Crystal	Space group	Method	Average Bader charge of V [e]	Average Bader charge of Rh [e]	Average Bader charge of Zn [e]
orthorhombic VRh₃Zn₂	Cmmm	r2SCAN	1.30	-0.70	0.40